Calculations on cubic Cd3Li [No. 221] with r2SCAN yield a principal plasma energy ratio ħω_p,mid/ħω_p,max of 1, a solar absorptivity of a planar surface of 12 %, a luminous transmittance in daylight (10 nm film) of 24 %, a plasmonic FOM (−Re ε/Im ε) at 633 nm of 2.49, a reflectance (633 nm) of 86 % and a reflectance difference between polarizations at 633 nm of 0 points. With r2SCAN, we obtain for orthorhombic YGe2 [No. 65] a principal plasma energy ratio ħω_p,mid/ħω_p,max of 0.91, a solar absorptivity of a planar surface of 39 %, a luminous transmittance in daylight (10 nm film) of 23.1 %, a plasmonic FOM (−Re ε/Im ε) at 555 nm of 0.18, a reflectance (555 nm) of 56 % and a reflectance difference between polarizations at 555 nm of 3 points.